DFT results

r2SCAN gives BaIrRhO6 (P312) ([0001] axis strained uniaxially by -1%) a mean transverse strain of 0.152 %. r2SCAN gives BiTiF6 (R-3) ([0001] axis strained uniaxially by +0.75%) a mean transverse strain of -0.499 %.